r2SCAN gives CaIrP (calcium iridium phosphide) (space group I4$_1$md, tetragonal) a bandgap calculated with spin–orbit coupling (SOC) of 0.00 eV.
HSE06 gives Ba$_2$PtAuN (barium platinum gold nitride) (space group P4/mmm, tetragonal) a bandgap calculated with spin–orbit coupling (SOC) of 0.00 eV.
r2SCAN gives PuPdPH (space group P$\bar{6}$m2, hexagonal) a bandgap calculated with spin–orbit coupling (SOC) of 0.00 eV.
r2SCAN gives the Sc-Pt-Zn compound Sc$_4$PtZn$_3$ (space group Pmmm, orthorhombic) a bandgap calculated with spin–orbit coupling (SOC) of 0.00 eV.
r2SCAN predicts that CoNiIr (space group C2/m) has a bandgap calculated with spin–orbit coupling (SOC) of 0.00 eV.
r2SCAN gives the Ba-Au-In-Ga compound BaAuIn$_2$Ga (space group Imm2, orthorhombic) a bandgap calculated with spin–orbit coupling (SOC) of 0.00 eV.
r2SCAN+rVV10 gives La$_4$SbSe$_2$S (space group Imma, orthorhombic) a bandgap calculated with spin–orbit coupling (SOC) of 0.00 eV.
HSE06 predicts that TlAuBr$_3$ (thallium gold bromide) (space group Cmc2$_1$, orthorhombic) has a bandgap calculated with spin–orbit coupling (SOC) of 0.00 eV.